At the DFT-PBEsol level, LuCo$_3$B$_2$ (space group P6/mmm) shows a net magnetic moment of 0.00 μB per atom.
At the DFT-r2SCAN level, Zr$_4$CoCu (space group P4/mmm) shows a net magnetic moment of 0.00 μB per atom.
According to DFT (LDA), ZrRuAl$_2$ (space group F$\bar{4}$3m) has an elastic constant C44 of 97.42 GPa and a Poisson's ratio (Hill average) of 0.380.
According to r2SCAN+rVV10, rubidium pentasulfide (space group P2$_1$2$_1$2$_1$) has an energy above hull of 0.0 meV/atom, a cohesive energy of 3.18 eV/atom and a density of 2.83 g/cm³. As measured, Rb2S5 (P212121) has a density of 2.618 g/cm³ (rhombic, 288 K).
At the r2SCAN+U level, RbSrNpBr$_6$ (space group P$\bar{3}$1c) shows a site moments (Np) of 3.78 μB.
At the DFT-r2SCAN level, Ca2Mg7 (space group R-3m) shows a shear modulus of 24.1 GPa, a Young's modulus of 58.1 GPa, a Poisson ratio of 0.20, a density of 1.70 g/cm³, a hydrostatic bulk modulus of 32.7 GPa and a universal anisotropy index of 0.11.
At the DFT-HSE06 level, Bi2Ti4O11 (space group C2/m) (+1% uniaxial strain along [010]) shows a calculated band gap of 3.55 eV. Experiment gives unstrained Bi2Ti4O11 (monoclinic, C2/c) an optical gap of 3.24 eV (powder, UV-Vis diffuse reflectance).
According to r2SCAN+rVV10, C$_{12}$H$_{14}$N$_2$O$_6$P$_2$Zn (space group P$\bar{1}$) has a bulk over shear modulus of 1.87, a longitudinal sound speed of 4.52 km/s, a transverse sound speed of 2.52 km/s, a mean sound speed of 2.81 km/s, a Debye temperature of 397 K and a minimum lattice thermal conductivity of 1.2 W/(m K).
According to DFT-HSE06, hole transport in TmPdAs (space group Pnma) has a highest power factor over relaxation time (300 K) of 4.6 ×10¹⁰ W/(m K² s), a highest power factor over relaxation time (600 K) of 5.6 ×10¹⁰ W/(m K² s) and a highest power factor over relaxation time (900 K) of 6.8 ×10¹⁰ W/(m K² s).
According to DFT-r2SCAN, Zr$_4$Co$_3$Ni (space group Pmm2) has a mean Bader basin volume (Zr) of 14.6 Å³, a mean Bader basin volume (Co) of 18.2 Å³ and a mean Bader basin volume (Ni) of 18.0 Å³.
According to DFT-r2SCAN, Y$_3$PtSn$_2$ (space group Pnma) has a nearest neighbours (Pt–Sn) of 2.77 Å and a nearest neighbours (Y–Pt) of 2.94 Å.
According to r2SCAN+rVV10, a-SiAlON (30.1 at.% Si, 10 at.% Al, 29.4 at.% O and 30.6 at.% N) (remark: a learned potential made the glass) has a harmonic heat capacity (100 K) of 0.198 J/(g K), a harmonic heat capacity (150 K) of 0.355 J/(g K), a harmonic heat capacity (200 K) of 0.496 J/(g K), a harmonic heat capacity (250 K) of 0.618 J/(g K), a harmonic heat capacity (300 K) of 0.720 J/(g K) and a harmonic heat capacity (400 K) of 0.872 J/(g K).
According to DFT-PBEsol, Sr$_2$TlIO$_6$ (space group R3) has a mean electron effective mass of 0.98 electron masses.
At the DFT-r2SCAN level, the (0001) face of ordered NiSe$_{0.25}$S$_{0.75}$ (space group P$\bar{6}$m2) shows a surface energy of 0.88 J/m².
According to DFT-r2SCAN, V$_3$Te (space group I$\bar{4}$2m) has a volume of 15.6 Å³ per atom.
According to DFT-r2SCAN, Mn$_2$Co$_2$NiPtGa$_2$ (space group P$\bar{4}$m2) has a mean Bader basin volume (Mn) of 10.4 Å³, a mean Bader basin volume (Co) of 12.1 Å³, a mean Bader basin volume (Ni) of 13.0 Å³, a mean Bader basin volume (Pt) of 19.3 Å³ and a mean Bader basin volume (Ga) of 11.8 Å³.